Calculated properties

formula; symmetry; theory; theoretical least direct gap [eV]
Ti3Ni5O12; R3; r²SCAN+U; 0.99